Computed values

Crystal; Symmetry; Case; Theory; Remark; Result; expt.
Ba8Au3Zn; R-3m; -; r2SCAN+rVV10; -; "layer exfoliation energy 28.8 meV/Å^2; exfoliation energy per atom 189 meV atom⁻¹; single-layer electronic density of states at the Fermi energy 0.67 per eV per atom; monolayer work function 2.57 eV; geometric thickness of one layer (without vdW radii) 3.43 Å"; -
Bi(N3)3; P-1; -; strained cells' levels (r2SCAN, without spin-orbit coupling); -; deformation potential constant for holes 1.3 eV; -
Tl3NpSn2S6; C2/m; -; r2SCAN+rVV10; -; PDOS(EF) of sulfur 3p orbitals per eV per atom of S 0.34; -
BaSnSiS4; P2_1/m, no. 11; -; r2SCAN+rVV10 shifted to the HSE06 gap; -; "computed offset of the absorption onset above the band gap 0.18 eV; optical absorption edge at 10 μm⁻¹ (direct transitions only) 3.49 eV; direct absorption coefficient at 589 nm 0.00 per μm; ideal PCE at 0.5 μm absorber thickness (direct transitions only) 9.0 %"; -
BaCO3; R3m, no. 160; -; r2SCAN; signs depend on the cell's orientation; "piezo constant e15 0.05 C/m2; piezo constant e22 -0.01 C/m2; piezo constant e31 -0.27 C/m2; piezo constant e33 -0.60 C/m2"; -
AlBO3; Pnma, no. 62; -; r2SCAN; -; "shear modulus 133 GPa; Young's modulus (Y) 331 GPa"; -
B4N3P; Amm2, no. 38; -; PBEsol; doubtful: the gap is so narrow that the bands may be inverted; conduction-band effective mass 0.28 m₀; -
RbMn3FeO8; Cm, no. 8; -; HSE06; -; computed VBM–CBM gap 2.67 eV; -
GdNi2P2; I4/mmm, no. 139; -; r2SCAN; -; "imaginary part of the dielectric constant due to interband transitions at 0.5 eV 18; imaginary part of the dielectric constant due to interband transitions at 0.75 eV 29; imaginary part of the dielectric constant due to interband transitions at 1 eV 36; imaginary part of the dielectric constant due to interband transitions at 1.25 eV 26; imaginary part of the dielectric constant due to interband transitions at 1.5 eV 18; imaginary part of the dielectric constant due to interband transitions at 2 eV 15"; -
TaNi5Pt6; Cmmm, no. 65; -; r2SCAN; -; "total DOS at the Fermi energy calculated with SOC 0.82 per eV per atom; binding energy per atom relative to free atoms (SOC included) 5.42 eV/atom"; -
ZrTe2S6; C2/m, no. 12; -; r2SCAN+rVV10; -; "E_above_hull 103 meV atom⁻¹; energy of cohesion 3.81 eV/atom; ρ 4.06 g cm⁻³; formation energy per atom including spin-orbit coupling -0.527 eV/atom"; -
Na2AgCuF8; P-1; -; HSE06; -; computed VBM–CBM gap 3.50 eV; -
scheelite-type HfSiO4; -; -; r2SCAN shifted to the HSE06 gap; -; "ordinary refractive index at 589 nm 1.96; refractive index nc at 589 nm 1.94"; -
Ruddlesden-Popper Ba2ZrS4; -; -; HSE06 with spin–orbit coupling; -; "intrinsic σ/τ along the a axis at 900 K 0.0055 ×10¹⁸ per Ω m s; undoped electrical conductivity over relaxation time along the c axis at 900 K 0.00099 ×10¹⁸ per Ω m s"; -
La2Ir3AgGe4; P-4m2; -; r2SCAN; -; bulk modulus B0 141 GPa; -
shandite-type Co3InSnS2; -; -; r2SCAN shifted to the HSE06 gap; -; "RI (long-wavelength limit) 5.17; high-frequency dielectric constant 26.7; index of refraction at 589 nm 3.29; long-wavelength refractive-index anisotropy 1.493; birefringence at 589 nm 0.212; optical absorption edge at 1 μm⁻¹ (direct transitions only) 0.84 eV"; -
Be5Ti; P6/mmm; -; SevenNet-l3i5 (machine-learned potential); -; bulk modulus B0 107 GPa; -
F-43m GaN(100) on Cmce Ba2PdF6(100); -; -; r2SCAN+rVV10 with HSE06 band edges; -; "valence band offset of GaN with respect to Ba2PdF6 1.27 eV; conduction band offset of GaN with respect to Ba2PdF6 0.25 eV"; -
SrUO4; R-3m; -; PBEsol+U; -; static relative permittivity 15.7; -
Cu2CdGeSe4; Pc, no. 7; -; r2SCAN; -; "number of electrons in occupied 3d states per Cu atom 9.8; DOS-weighted average of E − E_VBM over occupied Cu 3d states -1.93 eV; number of electrons in occupied 4d states per Cd atom 10; DOS-weighted average of E − E_VBM over occupied Cd 4d states -9.01 eV; number of electrons in occupied 4s states per Ge atom 1.4; DOS-weighted average of E − E_VBM over occupied Ge 4s states -10.14 eV"; -
Sr2ScBiO6; R-3, no. 148; -; LC-ωPBE; -; lowest zone-centre optic mode frequency (negative when imaginary) -25.84 cm⁻¹; -
ZrSe5; Cmcm, no. 63; -0.8% uniaxial strain along [001]; LDA; -; cell volume per atom 24.8 Å³/atom; -
GaN–amorphous ZrN0.52O1.22 interface; -; -; dielectric-dependent PBE0; a learned potential made the glass; computed forbidden gap width of the dielectric 3.94 eV; -
CoTa2O7; P-1; -; r2SCAN+U+rVV10; -; cell volume per atom 11.0 Å³/atom; -
ZrNbNiP; P2_1/m, no. 11; -; r2SCAN; -; average DOS within approximately ±0.4 eV of the Fermi level 0.688 states/eV per atom; -
monoclinic HfO2; -; Ca–Cu defect pair (Ca_{Hf}–Cu_{i}); r2SCAN; -; "pairing energy (> 0 is attractive) for (Ca_{Hf}–Cu_{i})^• from Ca_{Hf}′ + Cu_{i}^•• 1.87 eV; pairing energy (> 0 is attractive) for (Ca_{Hf}–Cu_{i})^× from Ca_{Hf}′′ + Cu_{i}^•• 1.34 eV; pairing energy (> 0 is attractive) for (Ca_{Hf}–Cu_{i})′ from Ca_{Hf}′′ + Cu_{i}^• 0.75 eV; pairing energy (> 0 is attractive) for (Ca_{Hf}–Cu_{i})′′′ from Ca_{Hf}′′ + Cu_{i}′ 0.09 eV"; -
SrMg2N2; P-3m1, no. 164; native N interstitial (N_{i}); r2SCAN with HSE06 band edges; -; "unpaired-electron count n_unp at a net charge of +2 1; unpaired-electron count n_unp at a net charge of 0 1; unpaired-electron count n_unp at a net charge of -1 0.00"; -
Zn on ZnS(001); -; -; r2SCAN with HSE06 band edges; "this method failed a lab check: a barrier's change between two contacts on one III–V crystal; this method failed a lab check: a barrier's change between two nitrides or other such compounds on Si or Ge"; "ΦBn 1.20 eV; ΦBp 2.16 eV"; -
Pca21 ZrO2(210) on Pna21 MgGeN2(010); -; -; r2SCAN+rVV10; -; "interfacial work of separation 1.85 J m⁻²; shortest interatomic distance across the interface 1.84 Å; interface dipole Δ -0.48 eV"; -
RuPt2; I4/mmm; (001) surface, 17.5 Å film; rev-vdW-DF2; -; vacuum work function 5.74 eV; -
ordered Sn0.5Ge0.5S; Pm, no. 6; -; r2SCAN+rVV10 shifted to the HSE06 gap; -; "computed offset of the absorption onset above the band gap 0.72 eV; optical absorption edge at 10 μm⁻¹ (direct transitions only) 1.96 eV; direct absorption coefficient at 589 nm 15 per μm; ideal PCE at 0.5 μm absorber thickness (direct transitions only) 6.8 %"; -
H-phase Ti2AlN; -; -; r2SCAN; -; "maximum phonon frequency 618 cm⁻¹; average phonon frequency 344 cm⁻¹; Debye temperature from the mean phonon frequency 661 K; widest phononic band gap 135 cm⁻¹; ZPE 64.1 meV atom⁻¹; cV(298 K) 0.574 J/g·K"; Debye temperature = 761 K (211 MAX phase, calorimetric)